Experiments find that Al63.5Cu24.5Fe12 (icosahedral quasicrystal) has a Sommerfeld coefficient of 0.37 ×10⁻⁴ k_B/K per atom.

Experiments find that Al63Cu25Fe12 (icosahedral quasicrystal) has a Sommerfeld coefficient of 0.31 ×10⁻⁴ k_B/K per atom.

Experiments find that Fe86Co4Zr10 (amorphous, includes extra magnetic contribution) has a Sommerfeld coefficient of 19 ×10⁻⁴ k_B/K per atom.

Experiments find that Zr65Cu35 (amorphous, metallic glass) has a Sommerfeld coefficient of 4.7 ×10⁻⁴ k_B/K per atom.

Experiments find that Zn82Sc13Mg5 (2/1 approximant) has a Sommerfeld coefficient of 0.51 ×10⁻⁴ k_B/K per atom.

Experiments find that Nb75Ge25 (amorphous) has a Sommerfeld coefficient of 4 ×10⁻⁴ k_B/K per atom.